Computed values

Cu2MnSiSe4 in I-42m by hybrid DFT (HSE06) => computed bandgap energy 1.83 eV
TiCu3Zn in Cmcm by DFT (r2SCAN) => mean Bader charge on titanium atoms 1.37 e, mean Bader charge on copper atoms -0.46 e, mean Bader charge on zinc atoms 0.01 e
Mo12Ge3Si in Pmmm by DFT (r2SCAN) => 400–700 nm absorption cross section per volume of a sphere in water in the small-particle limit 8.4 μm²/μm³, 700–1350 nm absorption cross section per volume of a sphere in water in the small-particle limit 4.3 μm²/μm³
NbSiC2 in R3m by rev-vdW-DF2 => ΔEf 0.36 eV per atom
Ag2Cu2O3(101) surface in I41/amd, top layer O, then Ag3Cu, from the bulk band edges by hybrid DFT (HSE06) => surface ionization energy 5.69 eV
Nb3VPt8 in Immm by vdW-DF => N(E) within ~0.4 eV of EF 0.577 states/eV per atom
Y2SnAs in Cmcm by r2SCAN+rVV10 => 400–700 nm absorption cross section per volume of a sphere in water in the small-particle limit 12 μm²/μm³, 700–1350 nm absorption cross section per volume of a sphere in water in the small-particle limit 6.3 μm²/μm³
monoclinic Rb2KYF6 by DFT (r2SCAN) => K NQCC (absolute value) 0.886 MHz, max. NQR freq. (K) 0.466 MHz, zz component of the Y electric-field-gradient tensor in its principal axis system 1.22 ×10²¹ V/m², EFG asymmetry parameter η at the Y site 0.41